Simulation summary

r2SCAN shifted to the HSE06 gap gives RbBe2PH2 in Cmcm a na(589 nm) of 2.06, a b-axis refractive index at 589 nm of 2.16 and a refractive index nc at 589 nm of 2.17.
r2SCAN+rVV10 shifted to the HSE06 gap gives C10H14ClMnN5O5 in P-1 a refractive index at 589 nm nearly parallel to a* of 1.58, a refractive index (589 nm, 41° from c) of 1.87 and a refractive index at 589 nm in a direction 18° from the b axis of 2.45.
r2SCAN+U+rVV10 shifted to the HSE06 gap gives FeRbCsCl4 in P-1 a refractive index at 589 nm in a direction 32° from the b axis of 1.68, a refractive index (589 nm, 36° from c) of 1.68 and a n(589 nm) at 30° from the a axis of 1.69.
r2SCAN shifted to the HSE06 gap + SOC predicts that Bi2AcLi2Cs in P-3m1 has an index of refraction at 589 nm for light polarized perpendicular to the c-axis of 3.22 and a refractive index nc at 589 nm of 3.15.
r2SCAN+rVV10 shifted to the HSE06 gap gives C12H18N6O in C2/c a 589 nm index of refraction with vibration direction nearly normal to (001) of 1.53, a b-axis refractive index at 589 nm of 1.83 and a n(589 nm) at 10° from the a axis of 2.06.
r2SCAN shifted to the HSE06 gap predicts that KHo(SO4)2·H2O in P2_1/c has a b-axis refractive index at 589 nm of 1.60, a n(589 nm) at 41° from the a axis of 1.61 and a refractive index (589 nm, 11° from c) of 1.62. Experimentally, KHo(SO4)2·H2O (P21/c) has a refractive index of 1.6 (single crystal, at 488 nm, greatest principal value, 298 K).
r2SCAN+rVV10 shifted to the HSE06 gap gives MgAgCsTe2 in I-4m2 an index of refraction at 589 nm for light polarized perpendicular to the c-axis of 2.61 and a refractive index nc at 589 nm of 2.59.
r2SCAN+rVV10 shifted to the HSE06 gap gives OsLi2CsBr8 in P-1 a n(589 nm) at 24° from the a axis of 1.46, a refractive index (589 nm, 23° from c) of 1.65 and a refractive index at 589 nm in a direction 41° from the b axis of 2.13.
r2SCAN+U shifted to the HSE06 gap predicts that WNaF6 in C2/m has a refractive index (589 nm, 27° from c) of 1.48, a n(589 nm) at 60° from the a axis of 1.50 and a b-axis refractive index at 589 nm of 1.50.
r2SCAN shifted to the HSE06 gap + SOC predicts that BiNaSe2 in R-3m has an index of refraction at 589 nm for light polarized perpendicular to the c-axis of 4.12 and a refractive index nc at 589 nm of 3.62.
r2SCAN shifted to the HSE06 gap predicts that AlCaLiN2 in P2_1/c has a refractive index nc at 589 nm of 2.16, a b-axis refractive index at 589 nm of 2.17 and a na(589 nm) of 2.23.
r2SCAN shifted to the HSE06 gap gives SnAl2O4 in Ama2 a na(589 nm) of 1.90, a b-axis refractive index at 589 nm of 1.84 and a refractive index nc at 589 nm of 1.94.
r2SCAN shifted to the HSE06 gap predicts that AgMnSnS4 in Imma has a na(589 nm) of 2.91, a b-axis refractive index at 589 nm of 3.02 and a refractive index nc at 589 nm of 2.41.
r2SCAN shifted to the HSE06 gap predicts that SnSrS3 in Cmcm has a na(589 nm) of 2.91, a b-axis refractive index at 589 nm of 2.95 and a refractive index nc at 589 nm of 2.91.
r2SCAN shifted to the HSE06 gap predicts that NaS3 in P2_1/c has a refractive index (589 nm, 30° from c) of 2.32, a b-axis refractive index at 589 nm of 3.64 and a n(589 nm) at 41° from the a axis of 3.20.
r2SCAN+U+rVV10 shifted to the HSE06 gap predicts that Mn5(TeO3)4Cl2 in P21/c has a n(589 nm) at 8° from the a axis of 1.99, a 589 nm index of refraction with vibration direction nearly normal to (001) of 2.10 and a b-axis refractive index at 589 nm of 2.11.
r2SCAN+U shifted to the HSE06 gap predicts that MnNaCs2F6 in I4/mmm has an index of refraction at 589 nm for light polarized perpendicular to the c-axis of 1.56 and a refractive index nc at 589 nm of 1.51.
r2SCAN shifted to the HSE06 gap predicts that WTa3Na3N8 in R-3m has an index of refraction at 589 nm for light polarized perpendicular to the c-axis of 4.00 and a refractive index nc at 589 nm of 2.52.
r2SCAN+U shifted to the HSE06 gap predicts that MnMgO3 in Pnma has a na(589 nm) of 2.74, a b-axis refractive index at 589 nm of 2.80 and a refractive index nc at 589 nm of 2.64.
r2SCAN+rVV10 shifted to the HSE06 gap gives Na2KBS3 in Pmmn a na(589 nm) of 1.97, a b-axis refractive index at 589 nm of 1.76 and a refractive index nc at 589 nm of 2.00.
r2SCAN shifted to the HSE06 gap predicts that ThCmO4 in I41/amd has an index of refraction at 589 nm for light polarized perpendicular to the c-axis of 2.62 and a refractive index nc at 589 nm of 2.37.
r2SCAN+rVV10 shifted to the HSE06 gap predicts that ThLiCsS3 in Cmcm has a na(589 nm) of 2.32, a b-axis refractive index at 589 nm of 2.14 and a refractive index nc at 589 nm of 2.26.
r2SCAN+rVV10 shifted to the HSE06 gap gives C18H16CuNa2O16 in P-1 a refractive index at 589 nm in a direction 7° from the b axis of 1.56, a n(589 nm) at 29° from the a axis of 1.80 and a refractive index (589 nm, 19° from c) of 1.89.
r2SCAN+rVV10 shifted to the HSE06 gap gives GeSbTe3 in R-3 an index of refraction at 589 nm for light polarized perpendicular to the c-axis of 4.78 and a refractive index nc at 589 nm of 4.68.
r2SCAN shifted to the HSE06 gap predicts that Ac5As2O10Cl in C2/m has a refractive index (589 nm, 8° from c) of 1.94, a b-axis refractive index at 589 nm of 1.98 and a refractive index at 589 nm nearly parallel to a* of 2.01.
r2SCAN+rVV10 shifted to the HSE06 gap predicts that ZrLa2Se5 in Pnma has a na(589 nm) of 3.51, a b-axis refractive index at 589 nm of 3.89 and a refractive index nc at 589 nm of 3.48.
r2SCAN+rVV10 shifted to the HSE06 gap predicts that C5H12AlN in P2_1/c has a na(589 nm) of 1.61, a b-axis refractive index at 589 nm of 1.63 and a refractive index nc at 589 nm of 1.63.
r2SCAN shifted to the HSE06 gap + SOC gives ordered CsSr0.5Ca0.5Bi in P-4m2 an index of refraction at 589 nm for light polarized perpendicular to the c-axis of 3.37 and a refractive index nc at 589 nm of 3.33.
r2SCAN+rVV10 shifted to the HSE06 gap predicts that Rb2NiSb2 in Cmcm has a na(589 nm) of 3.19, a b-axis refractive index at 589 nm of 3.14 and a refractive index nc at 589 nm of 4.06.
r2SCAN+U shifted to the HSE06 gap predicts that MnCuLiCl6 in P4_2nm has an index of refraction at 589 nm for light polarized perpendicular to the c-axis of 2.60 and a refractive index nc at 589 nm of 3.07.
r2SCAN+rVV10 shifted to the HSE06 gap gives Sr6P2NBr3 in C2/m an index of refraction at 589 nm for light polarized perpendicular to the ab-plane of 2.38, a b-axis refractive index at 589 nm of 2.45 and a na(589 nm) of 2.45.
r2SCAN+rVV10 shifted to the HSE06 gap gives ZnSb2 in P4_32_12 an index of refraction at 589 nm for light polarized perpendicular to the c-axis of 4.60 and a refractive index nc at 589 nm of 4.43.